First-principles data

| compound | space group | functional | unit cell volume [Å³] | number of atoms in the cell | volume per atom [Å³] |
|---|---|---|---|---|---|
| 4H-cadmium diiodide | P63mc | HSE06+D3 | 205.0 | 6 | 34.17 |